Simulation summary

r2SCAN shifted to the HSE06 gap run on Ag9Ge2NO11 in #1 finished: refractive index at long wavelengths = 2.22, electronic permittivity = 4.95, refractive index at 589 nm = 2.40, birefringence at long wavelengths = 0.123, birefringence at 589 nm = 0.195, onset of direct absorption at 1 per μm = 1.63 eV
r2SCAN run on BaPt2YZn2 in #164 finished: states at the Fermi level per eV per atom of its element (Ba 5d) = 0.74, states at the Fermi level per eV per atom of its element (Y 4d) = 1.11, states at the Fermi level per eV per atom of its element (Pt 5d) = 0.16, states at the Fermi level per eV per atom of its element (Zn 3d) = 0.008
r2SCAN+rVV10 run on cubic NiMnSb(111)/rhombohedral InSe(0001) (remark: this method failed a lab check: work of separation) finished: work of separation = 1.64 J/m²
PET-OMat-S (machine-learned potential) run on Sc3UCu8Si8 in I4mm finished: highest zone-centre vibration of the computed cell = 407.0 cm⁻¹, energy of mixing from UCu2Si2 and ScCu2Si2 in the P4/nmm structure = 5.468 meV/atom
r2SCAN run on K2(H6TeO6)(NO3)2·2H2O in #14 finished: mean electron mass = 2.10 m_e
r2SCAN+D3(BJ)-ATM run on CuGaMg2S4 in #121, As_S center, 1/16 substitution (remark: doubtful: it includes the strain energy of another functional's geometry) finished: substitution energy = 2.76 eV
HSE06 + spin-orbit coupling run on ordered Ge0.25Si0.75 in #115 finished: undoped Seebeck coefficient with scattering by density of states (600 K) = -218 μV/K, undoped Seebeck coefficient with scattering by density of states (900 K) = -102 μV/K
rVV10 run on WMo3S4Se2Te2 in P3m1 (remark: without LO-TO splitting) finished: top optical phonon = 420 cm-1
r2SCAN+rVV10 run on amorphous Si0.67La0.33O0.937N0.599 (remark: a learned potential made the glass) finished: mean Born charge (La) = 4.05 e, mean Born charge (N) = -2.43 e, mean Born charge (O) = -2.13 e, mean Born charge (Si) = 3.14 e
r2SCAN run on C7Mn2Sc5 in #65 finished: field gradient Vzz (Mn) = -7.82 ×10²¹ V/m², field gradient's asymmetry (Mn) = 0.33, quadrupole coupling size (Mn) = 62.4 MHz, highest NQR line (Mn) = 18.3 MHz
r2SCAN run on LaTiAsO in P4/nmm finished: states at the Fermi level per eV per atom of its element (La 5d) = 0.18, states at the Fermi level per eV per atom of its element (La 4f) = 0.051, states at the Fermi level per eV per atom of its element (Ti 3d) = 1.60, states at the Fermi level per eV per atom of its element (As 4s) = 0.005, states at the Fermi level per eV per atom of its element (As 4p) = 0.17, states at the Fermi level per eV per atom of its element (O 2p) = 0.035
revM06 run on germanium(IV) selenide in #43 finished: calculated smallest direct gap = 4.259 eV; vs lab value: GeSe2 (P21/c): band gap 2.5 eV (crystalline)